* CsRbNpO4 (I4mm, #107): r2SCAN+U absolute value of the nuclear quadrupole coupling constant of rubidium 3.10 MHz, highest Rb NQR frequency 1.55 MHz
* EuGe3 (P63/mmc, #194): DFT (r2SCAN) absolute value of the nuclear quadrupole coupling constant of germanium 31.1 MHz, highest Ge NQR frequency 5.17 MHz
* MnCu3Au3 (P63/m, #176): DFT (r2SCAN) absolute value of the nuclear quadrupole coupling constant of copper 10.3 MHz, highest Cu NQR frequency 5.17 MHz
* SrRuGe (P4/nmm, #129): r2SCAN+rVV10 absolute value of the nuclear quadrupole coupling constant of ruthenium 83.9 MHz, highest Ru NQR frequency 25.2 MHz, electric field gradient V_zz at Ge 1.34 ×10²¹ V/m², germanium electric field gradient (EFG) asymmetry parameter 0.00, absolute value of the nuclear quadrupole coupling constant of germanium 6.36 MHz, highest Ge NQR frequency 1.06 MHz
* Nb2Co2Pd (P4/mbm, #127): DFT (r2SCAN) absolute value of the nuclear quadrupole coupling constant of cobalt 69.7 MHz, highest Co NQR frequency 14.9 MHz, electric field gradient V_zz at Pd 4.40 ×10²¹ V/m², palladium electric field gradient (EFG) asymmetry parameter 0.00, absolute value of the nuclear quadrupole coupling constant of palladium 70.3 MHz, highest Pd NQR frequency 21.1 MHz
* KPu4Cl12 (Im-3, #204): r2SCAN+U absolute value of the nuclear quadrupole coupling constant of chlorine 11.5 MHz, highest Cl NQR frequency 5.77 MHz
* Rb3ScTh2Te6 (C2/m): r2SCAN+rVV10 absolute value of the nuclear quadrupole coupling constant of thorium 108 MHz, highest Th NQR frequency 32.2 MHz
* CaLa2Al9 (R-3m, #166): DFT (r2SCAN) absolute value of the nuclear quadrupole coupling constant of lanthanum 0.438 MHz, highest La NQR frequency 0.094 MHz